{"formula": "tetragonal In₁₁Ta₅", "sg": "P4mm, No. 99", "xc": "MACE-MPA-0 (machine-learned potential)", "elastic constant C11 [GPa]": 137.5, "elastic constant C12 [GPa]": 124.9, "elastic constant C13 [GPa]": 80.95, "elastic constant C33 [GPa]": 128.4, "elastic constant C44 [GPa]": -29.08}
{"formula": "trigonal Br₂Co", "sg": "P3̄m1, No. 164", "xc": "revPBE", "remark": "it relaxed far from the starting structure; from a calculation that gave no moduli", "elastic constant C11 [GPa]": 40.4, "elastic constant C12 [GPa]": 14.0, "elastic constant C13 [GPa]": 0.1, "elastic constant C33 [GPa]": 0.3, "elastic constant C44 [GPa]": 0.0, "elastic constant C66 [GPa]": 13.2}
{"formula": "inverse spinel In₂MgS₄", "sg": "Imma, No. 74", "xc": "LAK", "remark": "in the model cell's axes, which needn't be the real crystal's", "elastic constant C11 [GPa]": 130, "elastic constant C12 [GPa]": 35.2, "elastic constant C13 [GPa]": 63.0, "elastic constant C33 [GPa]": 98.3, "elastic constant C44 [GPa]": 43.9, "elastic constant C66 [GPa]": 17.2}
{"formula": "tetragonal CoIr₂Ni₃Si₆", "sg": "P4mm, No. 99", "xc": "MACE-MPA-0 (machine-learned potential)", "elastic constant C11 [GPa]": 173.0, "elastic constant C12 [GPa]": 192.7, "elastic constant C13 [GPa]": 122.4, "elastic constant C33 [GPa]": 313.8, "elastic constant C44 [GPa]": 91.65}
{"formula": "rhombohedral CdPb₂SnTe₄", "sg": "R3m, No. 160", "xc": "SevenNet-l3i5 (machine-learned potential)", "elastic constant C11 [GPa]": 51.33, "elastic constant C12 [GPa]": 38.26, "elastic constant C13 [GPa]": 30.87, "elastic constant C33 [GPa]": 57.21, "elastic constant C44 [GPa]": 6.17}
{"formula": "trigonal Cu₃Ga₃S₅Se", "sg": "P31m, No. 157", "xc": "PET-OMat-S (machine-learned potential)", "elastic constant C11 [GPa]": -45.59, "elastic constant C12 [GPa]": 206.6, "elastic constant C13 [GPa]": 49.39, "elastic constant C33 [GPa]": 151.9, "elastic constant C44 [GPa]": -47.20}
{"formula": "tetragonal Lu₂O₅Pb₂", "sg": "P4/mmm, No. 123", "case": "on the lattice of Ba2Lu2O5", "xc": "MACE-MPA-0 (machine-learned potential)", "elastic constant C11 [GPa]": -3.99, "elastic constant C12 [GPa]": 228.0, "elastic constant C13 [GPa]": 42.49, "elastic constant C33 [GPa]": 98.19, "elastic constant C44 [GPa]": 21.52}
{"formula": "rhombohedral Ag₆Co", "sg": "R3̄m, No. 166", "xc": "PET-OMat-S (machine-learned potential)", "elastic constant C11 [GPa]": 142.6, "elastic constant C12 [GPa]": 78.08, "elastic constant C13 [GPa]": 56.24, "elastic constant C33 [GPa]": 163.4, "elastic constant C44 [GPa]": 11.87}
{"formula": "cubic SiTi", "sg": "Pm3̄m, No. 221", "xc": "DFT (PBEsol)", "remark": "doubtful: the cell is unstable against strain in DFT", "elastic constant C11 [GPa]": -79.31, "elastic constant C12 [GPa]": 243.1, "elastic constant C44 [GPa]": -134.0}
{"formula": "cubic F₆Se", "sg": "Im3̄m, No. 229", "case": "at 6 GPa", "xc": "vdW-DF2", "elastic constant C11 [GPa]": 153.4, "elastic constant C12 [GPa]": 14.62, "elastic constant C44 [GPa]": -7.75}
{"formula": "tetragonal IN₃Na₂", "sg": "P4/mbm, No. 127", "xc": "SevenNet-l3i5 (machine-learned potential)", "elastic constant C11 [GPa]": 13.07, "elastic constant C12 [GPa]": 54.48, "elastic constant C13 [GPa]": 3.20, "elastic constant C33 [GPa]": 54.28, "elastic constant C44 [GPa]": -1.98}
{"formula": "KLiMg2As2", "sg": "P4mm", "xc": "DFT (PBEsol)", "remark": "doubtful: the cell is unstable against strain in DFT", "elastic constant C11 [GPa]": 73.96, "elastic constant C12 [GPa]": 1.93, "elastic constant C13 [GPa]": 13.09, "elastic constant C33 [GPa]": 25.39, "elastic constant C44 [GPa]": -37.95}